DFT results

DFT (r2SCAN) predicts that tetragonal AuPd₇Sb₂ [I4/mmm, #139] has a CIE 1976 lightness of 80, a CIE a* of 0.00, a CIELAB b* of 5 and a chroma (C*_ab) of 5.
DFT (r2SCAN) predicts that orthorhombic Sn₆InSr₂ [Immm, #71] has a CIE 1976 lightness of 80, a CIE a* of 0.00, a CIELAB b* of -3 and a chroma (C*_ab) of 3.
DFT (r2SCAN) gives cubic Ga₂Ni₆H [Fm3̄m, #225] a CIE 1976 lightness of 87, a CIE a* of -4, a CIELAB b* of 8 and a chroma (C*_ab) of 9.
DFT (r2SCAN) predicts that orthorhombic V₃Ta₃B₄ [Amm2, #38] has a CIE 1976 lightness of 77, a CIE a* of 1, a CIELAB b* of 3 and a chroma (C*_ab) of 3.
DFT (r2SCAN) gives tetragonal AgPd₆Ge [P4/mmm, #123] a CIE 1976 lightness of 82, a CIE a* of 2, a CIELAB b* of 3 and a chroma (C*_ab) of 3.
DFT (r2SCAN) gives tetragonal AlPd₁₅Hf₄ [P4/mmm, #123] a CIE 1976 lightness of 82, a CIE a* of -2, a CIELAB b* of -2 and a chroma (C*_ab) of 3.
r²SCAN+rVV10 gives monoclinic PtTe₅ [C2/m, #12] a CIE 1976 lightness of 90, a CIE a* of -2, a CIELAB b* of 8 and a chroma (C*_ab) of 8.
DFT (r2SCAN) predicts that tetragonal In₂VTi [P4/mmm, #123] has a CIE 1976 lightness of 76, a CIE a* of -1, a CIELAB b* of 4 and a chroma (C*_ab) of 4.